Computed values

TaPd9Sn2 (space group P4/mmm); DFT (r2SCAN); net moment: 0.00 μB/formula unit
rhombohedral Ir1 Ni1 O3 (space group R3c, No. 161); DFT (r2SCAN); net moment: 1.0 μB/formula unit
trigonal Mg2 N2 Sr1 (space group P-3m1, No. 164); DFT (r2SCAN); net moment: 0.00 μB/formula unit
FeB-type MnB (space group Pnma, No. 62); vdW-DF-cx; net moment: 1.83 μB/formula unit
monoclinic Ba8 Ge2 Zn1 (space group C2/m, No. 12); DFT (r2SCAN); net moment: 0.00 μB/formula unit
trigonal Fe1 O6 Ru1 Sr1 (space group P312, No. 149); revTPSS (remark: other calculations of this phase find no net moment); net moment: 4.52 μB/formula unit
monoclinic Li2 Mg3 S6 Sn1 (space group C2/m, No. 12); DFT (r2SCAN); net moment: 0.00 μB/formula unit
tetragonal Cu4 La1 Y5 (space group P4/m, No. 83); DFT (r2SCAN); net moment: 0.00 μB/formula unit
trigonal Mg1 O6 Te1 Ti1 (space group P312, No. 149); DFT (r2SCAN); net moment: 0.00 μB/formula unit
Ba3GeBr2 (space group Immm); r2SCAN+rVV10; net moment: 0.00 μB/formula unit
FeCo2Pb (space group Fm-3m); r2SCAN+rVV10; net moment: 6.00 μB/formula unit
monoclinic Cr1 Mg1 O6 Y2 (space group P21/c, No. 14); PBE+U; net moment: 2.0 μB/formula unit
Ca2ScMoO6 (space group C2/m); MS-PBEl (remark: doubtful; other calculations of this phase find no net moment); net moment: 1.0 μB/formula unit
tetragonal Re1 Tc1 Te1 Ti1 (space group P4/nmm, No. 129); DFT (r2SCAN); net moment: 0.00 μB/formula unit
monoclinic Ca2 Ni1 Ru1 Zn1 (space group Cm, No. 8); PBEsol+SOC (remark: another spin order may be lower); net moment: 0.64 μB/formula unit
Zr4ON3 (space group R-3m); DFT (r2SCAN); net moment: 0.00 μB/formula unit